- ZrSnS3 (Pnma), S vacancy, Wyckoff position 4c at (0.27, 0.25, 0.22): r2SCAN+rVV10 with HSE06 band edges (remark: further charges may be stable) E_ZPL (hole capture, initial charge +1) 0.84 eV, reorganisation energy λ for hole capture by a centre of charge +1 0.58 eV, ⟨ħω⟩ (h⁺ capture, initial q = +1) 14 meV, lower limit on the Huang–Rhys factor for hole capture by a center of charge +1 41.0, classical barrier for nonradiative hole capture in charge state +1 0.03 eV
- corundum-type Mg4Ta2O9, Cl-on-O substitution, at (x, y, z) = (0.03, 0.35, 0.92), Wyckoff 12g: r2SCAN with HSE06 band edges E_ZPL (hole capture, initial charge 0) 4.95 eV
- La3InO6 (Cmc21), La on In's site: r2SCAN with HSE06 band edges (remark: further charges may be stable) E_ZPL (hole capture, initial charge -2) 3.27 eV, reorganisation energy λ for hole capture by a centre of charge -2 1.11 eV, ⟨ħω⟩ (h⁺ capture, initial q = -2) 36 meV, classical barrier for nonradiative hole capture in charge state -2 1.04 eV, E_em (radiative h⁺ capture, initial charge -2) 2.15 eV, emission bandwidth at 300 K for hole capture by a center of charge -2 0.61 eV
- orthorhombic Bi2SiO5 (Cmc2_1), O vacancy, on the 8b lattice site at 0.25, 0.49, 0.22: r2SCAN with HSE06 band edges (remark: further charges may be stable) E_ZPL (hole capture, initial charge 0) 2.40 eV, reorganisation energy λ for hole capture by a centre of charge 0 1.01 eV, ⟨ħω⟩ (h⁺ capture, initial q = 0) 37 meV, lower limit on the Huang–Rhys factor for hole capture by a center of charge 0 27.7, classical barrier for nonradiative hole capture in charge state 0 0.48 eV, E_em (radiative h⁺ capture, initial charge 0) 1.39 eV
- InAl2Sb3 (Cc), Sn-on-In substitution: r2SCAN+rVV10 with HSE06 band edges E_ZPL (hole capture, initial charge 0) 1.22 eV, reorganisation energy λ for hole capture by a centre of charge 0 0.13 eV, ⟨ħω⟩ (h⁺ capture, initial q = 0) 22 meV, lower limit on the Huang–Rhys factor for hole capture by a center of charge 0 5.7, classical barrier for nonradiative hole capture in charge state 0 2.38 eV, E_em (radiative h⁺ capture, initial charge 0) 1.09 eV
- PdB2O4 (I-42d), H in an interstitial position: r2SCAN with HSE06 band edges E_ZPL (hole capture, initial charge 0) 2.00 eV, reorganisation energy λ for hole capture by a centre of charge 0 1.39 eV
- LaY7O12 (C2/c), Y self-interstitial: r2SCAN with HSE06 band edges (remark: further charges may be stable) E_ZPL (hole capture, initial charge +2) 3.89 eV, E_em (radiative h⁺ capture, initial charge +2) 3.20 eV, emission bandwidth at 300 K for hole capture by a center of charge +2 0.52 eV
- beta-GeSe2, N-on-Se substitution, Wyckoff position 4e at (0.43, 0.17, 0.4): r2SCAN+rVV10 with HSE06 band edges zero-phonon line for electron capture in charge state 0 1.62 eV, d_FC (electron capture, initial charge state 0) 0.41 eV, mean phonon energy ħω for electron capture at q = 0 37 meV, Huang–Rhys factor (lower bound) for electron capture in the 0 charge state 11.1, classical CC-diagram barrier to nonradiative electron trapping by a defect of charge 0 0.92 eV, emission maximum assuming radiative electron capture by a center of charge 0 1.22 eV
- Ga3AlN4 (Pm), Co on Ga's site, site 1b at 0.0 0.5 0.5: r2SCAN with HSE06 band edges E_ZPL (hole capture, initial charge -1) 2.06 eV, reorganisation energy λ for hole capture by a centre of charge -1 0.43 eV, ⟨ħω⟩ (h⁺ capture, initial q = -1) 73 meV, lower limit on the Huang–Rhys factor for hole capture by a center of charge -1 5.8, E_em (radiative h⁺ capture, initial charge -1) 1.63 eV
- ordered MgTe0.75S0.25 (Pmn2_1), S self-interstitial: r2SCAN+rVV10 with HSE06 band edges zero-phonon line for electron capture in charge state -1 1.22 eV, d_FC (electron capture, initial charge state -1) 0.83 eV, mean phonon energy ħω for electron capture at q = -1 28 meV, Huang–Rhys factor (lower bound) for electron capture in the -1 charge state 29.8, classical CC-diagram barrier to nonradiative electron trapping by a defect of charge -1 0.05 eV
- rhombohedral BaTiO3 (R3m), H in an interstitial position: HSE06 (remark: further charges may be stable) E_ZPL (hole capture, initial charge 0) 3.44 eV, reorganisation energy λ for hole capture by a centre of charge 0 0.77 eV, ⟨ħω⟩ (h⁺ capture, initial q = 0) 80 meV, lower limit on the Huang–Rhys factor for hole capture by a center of charge 0 9.6, classical barrier for nonradiative hole capture in charge state 0 2.33 eV, E_em (radiative h⁺ capture, initial charge 0) 2.67 eV
- NaZnPO4 (P2_1/c), antisite Zn on the Na sublattice: r2SCAN with HSE06 band edges E_ZPL (hole capture, initial charge 0) 4.77 eV, ⟨ħω⟩ (h⁺ capture, initial q = 0) 56 meV, E_em (radiative h⁺ capture, initial charge 0) 3.35 eV
- Ag2MgGeO4 (I-4), Ag vacancy, Wyckoff position 2c at (0, 0.5, 0.25): r2SCAN with HSE06 band edges (remark: further charges may be stable) zero-phonon line for electron capture in charge state 0 0.95 eV, d_FC (electron capture, initial charge state 0) 0.72 eV, mean phonon energy ħω for electron capture at q = 0 56 meV, Huang–Rhys factor (lower bound) for electron capture in the 0 charge state 12.9, classical CC-diagram barrier to nonradiative electron trapping by a defect of charge 0 0.02 eV
- calcium ferrite-type SrIn2O4, N-on-O substitution, Wyckoff position 4c at (0.29, 0.25, 0.83): HSE06 (remark: further charges may be stable) E_ZPL (hole capture, initial charge -1) 1.85 eV, reorganisation energy λ for hole capture by a centre of charge -1 0.93 eV, ⟨ħω⟩ (h⁺ capture, initial q = -1) 45 meV, lower limit on the Huang–Rhys factor for hole capture by a center of charge -1 20.5, classical barrier for nonradiative hole capture in charge state -1 0.23 eV, E_em (radiative h⁺ capture, initial charge -1) 0.92 eV
- Cu2HgSiTe3S (Cm), Si vacancy: r2SCAN+rVV10 with HSE06 band edges E_ZPL (hole capture, initial charge +1) 0.42 eV, reorganisation energy λ for hole capture by a centre of charge +1 0.15 eV, ⟨ħω⟩ (h⁺ capture, initial q = +1) 18 meV, lower limit on the Huang–Rhys factor for hole capture by a center of charge +1 8.2, classical barrier for nonradiative hole capture in charge state +1 0.12 eV, E_em (radiative h⁺ capture, initial charge +1) 0.27 eV
- Y6WO12 (R-3), Cr-on-W substitution: r2SCAN with HSE06 band edges (remark: further charges may be stable) zero-phonon line for electron capture in charge state -1 2.43 eV, d_FC (electron capture, initial charge state -1) 0.77 eV, mean phonon energy ħω for electron capture at q = -1 72 meV, emission maximum assuming radiative electron capture by a center of charge -1 1.66 eV
- β-Y2Si2O7, N-on-O substitution, Wyckoff position 2c at (0, 0, 0.5): r2SCAN with HSE06 band edges zero-phonon line for electron capture in charge state 0 3.77 eV, d_FC (electron capture, initial charge state 0) 1.16 eV, mean phonon energy ħω for electron capture at q = 0 83 meV, Huang–Rhys factor (lower bound) for electron capture in the 0 charge state 14.0, emission maximum assuming radiative electron capture by a center of charge 0 2.61 eV
- ordered CdSe0.25S0.75 (R3m), Cd vacancy, 3a site at (0, 0, 0): r2SCAN+rVV10 with HSE06 band edges (remark: further charges may be stable) zero-phonon line for electron capture in charge state -1 0.50 eV, d_FC (electron capture, initial charge state -1) 0.36 eV, mean phonon energy ħω for electron capture at q = -1 16 meV, Huang–Rhys factor (lower bound) for electron capture in the -1 charge state 23.1, classical CC-diagram barrier to nonradiative electron trapping by a defect of charge -1 0.01 eV
- Ho2Si4CN6 (P21/c), B on C's site: r2SCAN with HSE06 band edges zero-phonon line for electron capture in charge state 0 3.17 eV, d_FC (electron capture, initial charge state 0) 0.89 eV, mean phonon energy ħω for electron capture at q = 0 79 meV, emission maximum assuming radiative electron capture by a center of charge 0 2.27 eV, luminescence band width at 300 K for capture of an electron by the defect with charge 0 0.66 eV
- ordered Mg0.75Cd0.25Te (P-43m), antisite Te on the Cd sublattice: r2SCAN+rVV10 with HSE06 band edges zero-phonon line for electron capture in charge state +1 1.94 eV, d_FC (electron capture, initial charge state +1) 0.54 eV, mean phonon energy ħω for electron capture at q = +1 19 meV, Huang–Rhys factor (lower bound) for electron capture in the +1 charge state 29.0, classical CC-diagram barrier to nonradiative electron trapping by a defect of charge +1 0.90 eV, emission maximum assuming radiative electron capture by a center of charge +1 1.40 eV
- R-Nb2O5, Nb self-interstitial: HSE06 E_ZPL (hole capture, initial charge +4) 2.57 eV, reorganisation energy λ for hole capture by a centre of charge +4 1.17 eV, ⟨ħω⟩ (h⁺ capture, initial q = +4) 81 meV, classical barrier for nonradiative hole capture in charge state +4 0.41 eV, E_em (radiative h⁺ capture, initial charge +4) 1.40 eV, emission bandwidth at 300 K for hole capture by a center of charge +4 0.76 eV
- 2H-WSe2 (P6_3/mmc), Na-on-W substitution: DD-RSH-CAM E_ZPL (hole capture, initial charge -2) 0.97 eV, reorganisation energy λ for hole capture by a centre of charge -2 0.06 eV, E_em (radiative h⁺ capture, initial charge -2) 0.91 eV, emission bandwidth at 300 K for hole capture by a center of charge -2 0.13 eV
- CdZnGe2P4 (I-4), vanadium-on-Zn substitution: r2SCAN with HSE06 band edges (remark: further charges may be stable) zero-phonon line for electron capture in charge state +1 0.96 eV, d_FC (electron capture, initial charge state +1) 0.19 eV, mean phonon energy ħω for electron capture at q = +1 26 meV, Huang–Rhys factor (lower bound) for electron capture in the +1 charge state 7.3, classical CC-diagram barrier to nonradiative electron trapping by a defect of charge +1 0.81 eV, emission maximum assuming radiative electron capture by a center of charge +1 0.77 eV
- Sr2TaN3 (C2/c), Sr self-interstitial: r2SCAN with HSE06 band edges (remark: further charges may be stable) E_ZPL (hole capture, initial charge +1) 2.39 eV, reorganisation energy λ for hole capture by a centre of charge +1 0.87 eV, ⟨ħω⟩ (h⁺ capture, initial q = +1) 45 meV, E_em (radiative h⁺ capture, initial charge +1) 1.53 eV, emission bandwidth at 300 K for hole capture by a center of charge +1 0.55 eV